Zr4Ni3As8 (space group P-4m2, No. 115) by DFT (r2SCAN) -> electronic DOS at the Fermi energy 0.28 per eV per atom
MoPt12Ga3 (space group P4/mmm, No. 123) by DFT (r2SCAN) -> electronic DOS at the Fermi energy 0.53 per eV per atom
VRhPt2 (space group Amm2, No. 38) by DFT (r2SCAN) -> electronic DOS at the Fermi energy 0.78 per eV per atom
Ag5ZnAl6 (space group C2/m, No. 12) by DFT (r2SCAN) -> electronic DOS at the Fermi energy 0.32 per eV per atom
Ba2Au3Sn6 (space group P-62m) by DFT (r2SCAN) -> electronic DOS at the Fermi energy 0.33 per eV per atom
V2AlN (space group P63/mmc, No. 194) by DFT (r2SCAN) -> electronic DOS at the Fermi energy 0.50 per eV per atom
Cr2MoF8 (space group C2/m, No. 12) by r2SCAN+U -> electronic DOS at the Fermi energy 0.095 per eV per atom
EuSn (space group Cmcm, No. 63) by DFT (r2SCAN) -> electronic DOS at the Fermi energy 0.68 per eV per atom
YAgSn2 (space group P4/mmm, No. 123) by DFT (r2SCAN) -> electronic DOS at the Fermi energy 0.41 per eV per atom
Gd3N2S (space group P-3m1, No. 164) by DFT (r2SCAN) -> electronic DOS at the Fermi energy 0.19 per eV per atom
BiFeIrO6 (space group P-31c, No. 163) by r2SCAN+U -> electronic DOS at the Fermi energy 0.25 per eV per atom
Y3Pt2Zn (space group P4/mmm, No. 123) by DFT (r2SCAN) -> electronic DOS at the Fermi energy 0.54 per eV per atom